First-principles data

ordered Zr₀.₅Ti₀.₅GeSi (space group #5)
functional: DFT-PBEsol
volume of the unit cell: 190.1 Å³
number of atoms in the cell: 12

NaTaO3 (space group R3m)
functional: r2SCAN+rVV10
volume of the unit cell (hexagonal axes): 183.3 Å³
number of formula units Z: 3